Simulation summary

Crystal & Space group & System & Functional & Remark & Result \\
\hline
O$_{6}$PtSrW & P312 & at 300 K & r²SCAN & - & ω at 50% κ$_{ph}$ accumulation 53 cm^-1; ω at 90% κ$_{ph}$ accumulation 127 cm^-1 \\
AlAu$_{3}$In & P2$_{1}$/m & - & r²SCAN & - & C46 -4.2 GPa \\
Ga$_{6}$LaPt$_{3}$ & P2$_{1}$/m & - & r²SCAN & - & La 5d PDOS per atom integrated over occupied states 2.2; DOS-weighted average of E − E$_{F}$ over occupied La 5d states -2.50 eV; La 4f PDOS per atom integrated over occupied states 0.2; DOS-weighted average of E − E$_{F}$ over occupied La 4f states -1.73 eV; Pt 5d PDOS per atom integrated over occupied states 8.9; DOS-weighted average of E − E$_{F}$ over occupied Pt 5d states -3.81 eV \\
P$_{2}$Se$_{6}$Sn & R3 & - & r²SCAN and r²SCAN+rVV10 & - & refractive index n$_{⊥}$ for polarisation normal to c 3.046; n$_{c}$ 2.483 \\
pyrochlore Bi2Sn2O7 & Fd-3m & - & r²SCAN & - & ΔE$_{f}$ -1.6 eV per atom \\
sodium hexahydroxostannate (Na$_{2}$Sn(OH)$_{6}$) & R-3 & - & r²SCAN+rVV10 & - & E$_{exfol}$ 30.6 meV Å⁻²; E$_{exf}$ per atom 61 meV per atom; exfoliation energy E$_{exf}$ with the layer frozen at its bulk geometry 39.6 meV Å⁻² \\
monolayer WSe2 on NiSi2(111) & - & - & r²SCAN+rVV10 with HSE06 band edges & this method failed a lab check: a barrier's change between two contacts, against spectra & electron barrier height 0.938 eV; hole barrier height 0.811 eV \\
NiO$_{2}$Sb & C222$_{1}$ & +1% uniaxial strain along [100] & PBEsol & - & magnetic moment per atom 0.3 μB per atom \\
CsNpPtS$_{3}$ & Cmcm & - & r²SCAN+rVV10 & - & electronic density of states N(E$_{F}$) with SO coupling 0.38 per eV per atom \\
aluminum phosphite (Al$_{2}$(HPO$_{3}$)$_{3}$) & P6$_{3}$/m & (10-10) surface plane, terminated by H over P, from the bulk band edges & r²SCAN & - & surface EA 0.2 eV \\
Cu2SiS3 & Imm2 & electrons & HSE06 with spin–orbit coupling & - & thermopower at room temperature for a doping level of 1e+18 cm⁻³ -511 μV K⁻¹; thermopower at room temperature for a doping level of 1e+19 cm⁻³ -314 μV K⁻¹; thermopower at room temperature for a doping level of 1e+20 cm⁻³ -131 μV K⁻¹; thermopower at room temperature for a doping level of 1e+21 cm⁻³ -40 μV K⁻¹ \\
AuPd$_{4}$W & Pmmm & - & r²SCAN & - & W 5d partial density of states at the Fermi level per eV per W atom 1.04; Pd 4d partial density of states at the Fermi level per eV per Pd atom 0.35; Au 5d partial density of states at the Fermi level per eV per Au atom 0.16 \\
PrCuPb & P63/mmc & electrons & HSE06 & - & thermopower at 900 K for a doping level of 1e+18 cm⁻³ -18 μV K⁻¹; thermopower at 900 K for a doping level of 1e+19 cm⁻³ -18 μV K⁻¹; thermopower at 900 K for a doping level of 1e+20 cm⁻³ -18 μV K⁻¹; thermopower at 900 K for a doping level of 1e+21 cm⁻³ -21 μV K⁻¹ \\
Au$_{4}$FeMnPd$_{3}$ & Cm & - & PET-OMat-S (machine-learned potential) & - & ΔE$_{f}$ -0.1 eV per atom \\
GePb10C3 & R3m & - & LDA & - & theoretical E$_{g}$ 0.0 eV \\
6H-perovskite Ba$_{3}$CaO$_{9}$Ru$_{2}$ & - & - & r²SCAN and HSE06 & - & frequency of the strongest IR mode 662 cm^-1; integrated intensity of the strongest infrared absorption band 4196 km/mol; summed IR intensity ΣI_IR 13151 km/mol; maximum polar LO phonon wavenumber 779 cm^-1 \\